| formula | symmetry | method | result |
|---|---|---|---|
| MnPdPtZn | I-4m2, No. 119 | r2SCAN | plasma energy 3.42 eV; vF,rms 6.47 ×10⁵ m/s; ρλ 28.7 ×10⁻¹⁶ Ω m²; lowest plasma frequency ωp 3.22 eV; maximum plasma energy ħω_p 3.78 eV; product of resistivity and electron mean free path along the most favourable axis 23.6 ×10⁻¹⁶ Ω m² |
| BaPa2Se5 | I4/mcm, No. 140 | r2SCAN+rVV10 | plasma energy 0.65 eV; vF,rms 1.08 ×10⁵ m/s; ρλ 130 ×10⁻¹⁶ Ω m²; lowest plasma frequency ωp 0.41 eV; maximum plasma energy ħω_p 0.75 eV; product of resistivity and electron mean free path along the most favourable axis 103 ×10⁻¹⁶ Ω m² |
| PbFe2PaO8 | I-4m2, No. 119 | r2SCAN+U | plasma energy 2.05 eV; vF,rms 2.37 ×10⁵ m/s; ρλ 30.9 ×10⁻¹⁶ Ω m²; lowest plasma frequency ωp 0.95 eV; maximum plasma energy ħω_p 2.42 eV; product of resistivity and electron mean free path along the most favourable axis 22.9 ×10⁻¹⁶ Ω m² |
| rock-salt LaSb | Fm-3m | r2SCAN+rVV10 | plasma energy 0.97 eV; vF,rms 4.11 ×10⁵ m/s; ρλ 227 ×10⁻¹⁶ Ω m² |
| NiGe2 | Fm-3m, No. 225 | r2SCAN | plasma energy 6.59 eV; vF,rms 8.59 ×10⁵ m/s; ρλ 10.3 ×10⁻¹⁶ Ω m² |
| Pt5TlSi | P4/mmm, No. 123 | r2SCAN | plasma energy 4.60 eV; vF,rms 5.49 ×10⁵ m/s; ρλ 14.2 ×10⁻¹⁶ Ω m²; lowest plasma frequency ωp 3.97 eV; maximum plasma energy ħω_p 4.89 eV; product of resistivity and electron mean free path along the most favourable axis 13.0 ×10⁻¹⁶ Ω m² |
| Ta2Be | I4/mcm, No. 140 | r2SCAN | plasma energy 4.19 eV; vF,rms 4.17 ×10⁵ m/s; ρλ 12.3 ×10⁻¹⁶ Ω m²; lowest plasma frequency ωp 3.83 eV; maximum plasma energy ħω_p 4.82 eV; product of resistivity and electron mean free path along the most favourable axis 9.32 ×10⁻¹⁶ Ω m² |
| Ti6AlSb2 | P-62m | r2SCAN | plasma energy 1.46 eV; vF,rms 2.10 ×10⁵ m/s; ρλ 52.0 ×10⁻¹⁶ Ω m²; lowest plasma frequency ωp 1.07 eV; maximum plasma energy ħω_p 2.03 eV; product of resistivity and electron mean free path along the most favourable axis 27.2 ×10⁻¹⁶ Ω m² |
| Sr2ScZrAs4 | P2/m | r2SCAN+rVV10 | plasma energy 2.92 eV; vF,rms 5.07 ×10⁵ m/s; ρλ 31.1 ×10⁻¹⁶ Ω m²; lowest plasma frequency ωp 2.24 eV; maximum plasma energy ħω_p 3.22 eV; product of resistivity and electron mean free path along the most favourable axis 25.4 ×10⁻¹⁶ Ω m² |
| TiV3W2 | P-3m1, No. 164 | r2SCAN | plasma energy 2.74 eV; vF,rms 2.84 ×10⁵ m/s; ρλ 20.5 ×10⁻¹⁶ Ω m²; lowest plasma frequency ωp 2.18 eV; maximum plasma energy ħω_p 2.99 eV; product of resistivity and electron mean free path along the most favourable axis 18.0 ×10⁻¹⁶ Ω m² |
| AgAu6Ga | P4/mmm, No. 123 | r2SCAN | plasma energy 7.35 eV; vF,rms 10.5 ×10⁵ m/s; ρλ 9.83 ×10⁻¹⁶ Ω m²; lowest plasma frequency ωp 7.28 eV; maximum plasma energy ħω_p 7.39 eV; product of resistivity and electron mean free path along the most favourable axis 9.69 ×10⁻¹⁶ Ω m² |
| La3Cu4Sb4O2 | I4/mmm, No. 139 | r2SCAN | plasma energy 2.78 eV; vF,rms 4.96 ×10⁵ m/s; ρλ 34.6 ×10⁻¹⁶ Ω m²; lowest plasma frequency ωp 0.63 eV; maximum plasma energy ħω_p 3.38 eV; product of resistivity and electron mean free path along the most favourable axis 23.8 ×10⁻¹⁶ Ω m² |
| Sr2Zn4Ga | P21/m | r2SCAN | plasma energy 3.39 eV; vF,rms 4.73 ×10⁵ m/s; ρλ 21.9 ×10⁻¹⁶ Ω m²; lowest plasma frequency ωp 3.32 eV; maximum plasma energy ħω_p 3.48 eV; product of resistivity and electron mean free path along the most favourable axis 20.3 ×10⁻¹⁶ Ω m² |
| Hf2RuGa2 | P4/mbm | r2SCAN | plasma energy 2.49 eV; vF,rms 3.36 ×10⁵ m/s; ρλ 30.5 ×10⁻¹⁶ Ω m²; lowest plasma frequency ωp 1.74 eV; maximum plasma energy ħω_p 3.53 eV; product of resistivity and electron mean free path along the most favourable axis 17.3 ×10⁻¹⁶ Ω m² |
| La2Ni3Si | P6_3/mmc, No. 194 | r2SCAN | plasma energy 2.16 eV; vF,rms 2.19 ×10⁵ m/s; ρλ 26.7 ×10⁻¹⁶ Ω m²; lowest plasma frequency ωp 1.98 eV; maximum plasma energy ħω_p 2.47 eV; product of resistivity and electron mean free path along the most favourable axis 21.0 ×10⁻¹⁶ Ω m² |
| Hf3VTe8 | R-3m | r2SCAN+rVV10 | plasma energy 1.89 eV; vF,rms 3.34 ×10⁵ m/s; ρλ 64.1 ×10⁻¹⁶ Ω m²; lowest plasma frequency ωp 0.81 eV; maximum plasma energy ħω_p 2.24 eV; product of resistivity and electron mean free path along the most favourable axis 48.2 ×10⁻¹⁶ Ω m² |
| UOs2Si2 | I4/mmm, No. 139 | r2SCAN | plasma energy 2.92 eV; vF,rms 3.03 ×10⁵ m/s; ρλ 19.2 ×10⁻¹⁶ Ω m²; lowest plasma frequency ωp 2.51 eV; maximum plasma energy ħω_p 3.61 eV; product of resistivity and electron mean free path along the most favourable axis 13.3 ×10⁻¹⁶ Ω m² |
| EuRu2P2 | I4/mmm, No. 139 | r2SCAN | plasma energy 3.64 eV; vF,rms 4.59 ×10⁵ m/s; ρλ 18.3 ×10⁻¹⁶ Ω m²; lowest plasma frequency ωp 3.56 eV; maximum plasma energy ħω_p 3.81 eV; product of resistivity and electron mean free path along the most favourable axis 16.8 ×10⁻¹⁶ Ω m² |
| VW5Mo4 | P4/mmm, No. 123 | r2SCAN | plasma energy 6.25 eV; vF,rms 7.19 ×10⁵ m/s; ρλ 9.89 ×10⁻¹⁶ Ω m²; lowest plasma frequency ωp 5.86 eV; maximum plasma energy ħω_p 6.43 eV; product of resistivity and electron mean free path along the most favourable axis 9.42 ×10⁻¹⁶ Ω m² |
| V4AuGeN2 | P-6m2, No. 187 | r2SCAN | plasma energy 2.84 eV; vF,rms 2.86 ×10⁵ m/s; ρλ 19.2 ×10⁻¹⁶ Ω m²; lowest plasma frequency ωp 1.88 eV; maximum plasma energy ħω_p 3.21 eV; product of resistivity and electron mean free path along the most favourable axis 15.7 ×10⁻¹⁶ Ω m² |
| Ta2Rh2Pt | C2/m | r2SCAN | plasma energy 3.94 eV; vF,rms 3.72 ×10⁵ m/s; ρλ 13.2 ×10⁻¹⁶ Ω m²; lowest plasma frequency ωp 3.68 eV; maximum plasma energy ħω_p 4.10 eV; product of resistivity and electron mean free path along the most favourable axis 12.1 ×10⁻¹⁶ Ω m² |
| AgTa2S4 | P-3m1 | r2SCAN+rVV10 | plasma energy 2.71 eV; vF,rms 4.02 ×10⁵ m/s; ρλ 27.3 ×10⁻¹⁶ Ω m²; lowest plasma frequency ωp 0.49 eV; maximum plasma energy ħω_p 3.30 eV; product of resistivity and electron mean free path along the most favourable axis 18.4 ×10⁻¹⁶ Ω m² |
| MnNi14Ir | Amm2 | r2SCAN | plasma energy 4.29 eV; vF,rms 2.70 ×10⁵ m/s; ρλ 9.41 ×10⁻¹⁶ Ω m²; lowest plasma frequency ωp 3.87 eV; maximum plasma energy ħω_p 4.52 eV; product of resistivity and electron mean free path along the most favourable axis 8.30 ×10⁻¹⁶ Ω m² |
| Sc6Ir5Cu | Cmmm, No. 65 | r2SCAN | plasma energy 3.78 eV; vF,rms 4.65 ×10⁵ m/s; ρλ 17.1 ×10⁻¹⁶ Ω m²; lowest plasma frequency ωp 3.28 eV; maximum plasma energy ħω_p 4.14 eV; product of resistivity and electron mean free path along the most favourable axis 14.8 ×10⁻¹⁶ Ω m² |